{"compound": "Cs2TiI5Br", "space_group": "I4mm", "method": "r²SCAN with spin–orbit coupling", "valence spin splitting [meV]": 0.00, "valence spin splitting coefficient α [eV Å]": 0.06, "conduction spin splitting [meV]": 0.00}
{"compound": "Ca2MgV2O8·2H2O", "space_group": "P-1", "method": "r²SCAN with spin–orbit coupling", "valence spin splitting [meV]": 0.00, "valence spin splitting coefficient α [eV Å]": 0.00, "conduction spin splitting [meV]": 0.00, "conduction spin splitting coefficient α [eV Å]": 0.00}
{"compound": "C18H17ClFNOS", "space_group": "P21", "method": "r²SCAN with spin–orbit coupling", "valence spin splitting [meV]": 0.00, "conduction spin splitting [meV]": 0.00}
{"compound": "CaMgCdCl6", "space_group": "P-31c", "method": "r²SCAN with spin–orbit coupling", "valence spin splitting [meV]": 0.00, "valence spin splitting coefficient α [eV Å]": 0.00, "conduction spin splitting [meV]": 0.00, "conduction spin splitting coefficient α [eV Å]": 0.00}
{"compound": "CaV2O6 (calcium metavanadate)", "space_group": "C2/m", "method": "r²SCAN with spin–orbit coupling", "valence spin splitting [meV]": 0.00, "valence spin splitting coefficient α [eV Å]": 0.00, "conduction spin splitting [meV]": 0.00, "conduction spin splitting coefficient α [eV Å]": 0.00}
{"compound": "K2NaLuP2", "space_group": "Ibam", "method": "r²SCAN with spin–orbit coupling", "valence spin splitting [meV]": 0.00, "valence spin splitting coefficient α [eV Å]": 0.00, "conduction spin splitting [meV]": 0.00, "conduction spin splitting coefficient α [eV Å]": 0.00}
{"compound": "CsHIF", "space_group": "Cm", "method": "r²SCAN with spin–orbit coupling", "valence spin splitting [meV]": 0.00, "conduction spin splitting [meV]": 0.00, "conduction spin splitting coefficient α [eV Å]": 0.06}
{"compound": "K2Ag2TiS4", "space_group": "P42/mcm", "method": "r²SCAN with spin–orbit coupling", "valence spin splitting [meV]": 0.00, "valence spin splitting coefficient α [eV Å]": 0.00, "conduction spin splitting [meV]": 0.00, "conduction spin splitting coefficient α [eV Å]": 0.00}
{"compound": "Zr2Se3S", "space_group": "Pmn21", "method": "r²SCAN with spin–orbit coupling", "valence spin splitting [meV]": 0.00, "valence spin splitting coefficient α [eV Å]": 0.10, "conduction spin splitting [meV]": 0.00}
{"compound": "Na4PbGe2Te6", "space_group": "C2", "method": "r²SCAN with spin–orbit coupling", "valence spin splitting [meV]": 100, "conduction spin splitting [meV]": 78}
{"compound": "Mg2TeO5", "space_group": "C2/c", "method": "r²SCAN with spin–orbit coupling", "valence spin splitting [meV]": 0.00, "valence spin splitting coefficient α [eV Å]": 0.00, "conduction spin splitting [meV]": 0.00, "conduction spin splitting coefficient α [eV Å]": 0.00}
{"compound": "27H-SiC", "space_group": "P3m1", "method": "r²SCAN with spin–orbit coupling", "valence spin splitting [meV]": 0.00, "conduction spin splitting [meV]": 0.00}
{"compound": "KSr3BiO6", "space_group": "R-3c", "method": "r²SCAN with spin–orbit coupling", "valence spin splitting [meV]": 0.00, "valence spin splitting coefficient α [eV Å]": 0.00, "conduction spin splitting [meV]": 0.00, "conduction spin splitting coefficient α [eV Å]": 0.00}
{"compound": "Li2AgCuBr4", "space_group": "Pmn21", "method": "r²SCAN with spin–orbit coupling", "valence spin splitting [meV]": 0.00, "valence spin splitting coefficient α [eV Å]": 0.08, "conduction spin splitting [meV]": 0.00}
{"compound": "Cs2NaBi", "space_group": "P63/mmc", "method": "r²SCAN with spin–orbit coupling", "valence spin splitting [meV]": 0.00, "valence spin splitting coefficient α [eV Å]": 0.00, "conduction spin splitting [meV]": 0.00, "conduction spin splitting coefficient α [eV Å]": 0.00}
{"compound": "LaMgAuP2", "space_group": "P3m1", "method": "r²SCAN with spin–orbit coupling", "valence spin splitting [meV]": 27, "valence spin splitting coefficient α [eV Å]": 0.63, "conduction spin splitting [meV]": 4, "conduction spin splitting coefficient α [eV Å]": 0.21}
{"compound": "AlS (aluminum monosulfide)", "space_group": "C2/m", "method": "r²SCAN with spin–orbit coupling", "valence spin splitting [meV]": 0.00, "valence spin splitting coefficient α [eV Å]": 0.00, "conduction spin splitting [meV]": 0.00, "conduction spin splitting coefficient α [eV Å]": 0.00}
{"compound": "C5H16NO5P", "space_group": "P-1", "method": "r²SCAN with spin–orbit coupling", "valence spin splitting [meV]": 0.00, "valence spin splitting coefficient α [eV Å]": 0.00, "conduction spin splitting [meV]": 0.00, "conduction spin splitting coefficient α [eV Å]": 0.00}
{"compound": "NaBiMgBr6", "space_group": "P-31c", "method": "r²SCAN with spin–orbit coupling", "valence spin splitting [meV]": 0.00, "valence spin splitting coefficient α [eV Å]": 0.00, "conduction spin splitting [meV]": 0.00, "conduction spin splitting coefficient α [eV Å]": 0.00}
{"compound": "Cs2RbF3", "space_group": "Immm", "method": "r²SCAN with spin–orbit coupling", "valence spin splitting [meV]": 0.00, "valence spin splitting coefficient α [eV Å]": 0.00, "conduction spin splitting [meV]": 0.00, "conduction spin splitting coefficient α [eV Å]": 0.00}
{"compound": "C12H11CdN5O6", "space_group": "P-1", "method": "r²SCAN with spin–orbit coupling", "valence spin splitting [meV]": 0.00, "valence spin splitting coefficient α [eV Å]": 0.00, "conduction spin splitting [meV]": 0.00, "conduction spin splitting coefficient α [eV Å]": 0.00}
{"compound": "Bi4V2O11", "space_group": "C2", "method": "r²SCAN with spin–orbit coupling", "valence spin splitting [meV]": 4, "conduction spin splitting [meV]": 0.00}
{"compound": "Ac(OH)2Cl", "space_group": "P21/m", "method": "r²SCAN with spin–orbit coupling", "valence spin splitting [meV]": 0.00, "valence spin splitting coefficient α [eV Å]": 0.00, "conduction spin splitting [meV]": 0.00, "conduction spin splitting coefficient α [eV Å]": 0.00}
{"compound": "AgPt2S3", "space_group": "P-3m1", "method": "r²SCAN with spin–orbit coupling", "valence spin splitting [meV]": 0.00, "valence spin splitting coefficient α [eV Å]": 0.00, "conduction spin splitting [meV]": 0.00, "conduction spin splitting coefficient α [eV Å]": 0.00}